First-principles data

r²SCAN run on NiLaGe3 (I4mm) finished: mean atoms-in-molecules (AIM) basin volume for La = 21.3 Å³, mean atoms-in-molecules (AIM) basin volume for Ni = 14.6 Å³, mean atoms-in-molecules (AIM) basin volume for Ge = 19.4 Å³
r²SCAN+U+rVV10 run on francisite-type BiCu3O8Se2I finished: mean atoms-in-molecules (AIM) basin volume for Bi = 18.0 Å³, mean atoms-in-molecules (AIM) basin volume for Cu = 10.2 Å³, mean atoms-in-molecules (AIM) basin volume for Se = 15.8 Å³, mean atoms-in-molecules (AIM) basin volume for I = 40.3 Å³, mean atoms-in-molecules (AIM) basin volume for O = 13.2 Å³
r²SCAN run on AuZn2Na3O6 (C2/m) finished: mean atoms-in-molecules (AIM) basin volume for Na = 7.7 Å³, mean atoms-in-molecules (AIM) basin volume for Zn = 9.1 Å³, mean atoms-in-molecules (AIM) basin volume for Au = 12.2 Å³, mean atoms-in-molecules (AIM) basin volume for O = 13.1 Å³
r²SCAN run on Hf5ZnIn3 (P63/mcm) finished: mean atoms-in-molecules (AIM) basin volume for Hf = 17.7 Å³, mean atoms-in-molecules (AIM) basin volume for Zn = 19.4 Å³, mean atoms-in-molecules (AIM) basin volume for In = 26.7 Å³
r²SCAN run on Ba2Pd4SbAs3 (P-4m2) finished: mean atoms-in-molecules (AIM) basin volume for Ba = 24.7 Å³, mean atoms-in-molecules (AIM) basin volume for Pd = 20.4 Å³, mean atoms-in-molecules (AIM) basin volume for Sb = 23.5 Å³, mean atoms-in-molecules (AIM) basin volume for As = 21.8 Å³
r²SCAN run on PdRa2O3 (Immm) finished: mean atoms-in-molecules (AIM) basin volume for Ra = 26.9 Å³, mean atoms-in-molecules (AIM) basin volume for Pd = 17.6 Å³, mean atoms-in-molecules (AIM) basin volume for O = 14.0 Å³
r²SCAN run on LaPd2Ge2 (I4/mmm) finished: mean atoms-in-molecules (AIM) basin volume for La = 21.6 Å³, mean atoms-in-molecules (AIM) basin volume for Pd = 19.5 Å³, mean atoms-in-molecules (AIM) basin volume for Ge = 18.4 Å³
r²SCAN run on Y6CP2 (P21/c) finished: mean atoms-in-molecules (AIM) basin volume for Y = 22.0 Å³, mean atoms-in-molecules (AIM) basin volume for C = 19.9 Å³, mean atoms-in-molecules (AIM) basin volume for P = 32.1 Å³
r²SCAN run on Hf3SnO8 (P2) finished: mean atoms-in-molecules (AIM) basin volume for Hf = 10.0 Å³, mean atoms-in-molecules (AIM) basin volume for Sn = 9.9 Å³, mean atoms-in-molecules (AIM) basin volume for O = 13.2 Å³
r²SCAN run on Pd6CuGa (P4/mmm) finished: mean atoms-in-molecules (AIM) basin volume for Pd = 15.3 Å³, mean atoms-in-molecules (AIM) basin volume for Cu = 11.4 Å³, mean atoms-in-molecules (AIM) basin volume for Ga = 11.7 Å³
r²SCAN run on Rh2CaO4 (Pnma) finished: mean atoms-in-molecules (AIM) basin volume for Ca = 10.7 Å³, mean atoms-in-molecules (AIM) basin volume for Rh = 11.9 Å³, mean atoms-in-molecules (AIM) basin volume for O = 10.3 Å³
r²SCAN run on Ru2CoTa3 (Cmmm) finished: mean atoms-in-molecules (AIM) basin volume for Ta = 13.9 Å³, mean atoms-in-molecules (AIM) basin volume for Co = 13.5 Å³, mean atoms-in-molecules (AIM) basin volume for Ru = 18.2 Å³
r²SCAN run on Rh2MgSe4 (Fd-3m) finished: mean atoms-in-molecules (AIM) basin volume for Mg = 7.2 Å³, mean atoms-in-molecules (AIM) basin volume for Rh = 15.7 Å³, mean atoms-in-molecules (AIM) basin volume for Se = 27.8 Å³
r²SCAN+rVV10 run on C15H17Br2FeN2O3 (P-1) finished: mean atoms-in-molecules (AIM) basin volume for N = 11.2 Å³, mean atoms-in-molecules (AIM) basin volume for H = 6.5 Å³, mean atoms-in-molecules (AIM) basin volume for Fe = 7.9 Å³, mean atoms-in-molecules (AIM) basin volume for C = 9.8 Å³, mean atoms-in-molecules (AIM) basin volume for O = 13.7 Å³, mean atoms-in-molecules (AIM) basin volume for Br = 36.7 Å³
r²SCAN+U run on NaMn3H2P3O12 (C2/c) finished: mean atoms-in-molecules (AIM) basin volume for Na = 8.6 Å³, mean atoms-in-molecules (AIM) basin volume for Mn = 10.2 Å³, mean atoms-in-molecules (AIM) basin volume for H = 1.3 Å³, mean atoms-in-molecules (AIM) basin volume for P = 2.8 Å³, mean atoms-in-molecules (AIM) basin volume for O = 14.9 Å³
r²SCAN+rVV10 run on InLiTeS (Cc) finished: mean atoms-in-molecules (AIM) basin volume for Li = 3.9 Å³, mean atoms-in-molecules (AIM) basin volume for In = 21.6 Å³, mean atoms-in-molecules (AIM) basin volume for Te = 47.4 Å³, mean atoms-in-molecules (AIM) basin volume for S = 35.8 Å³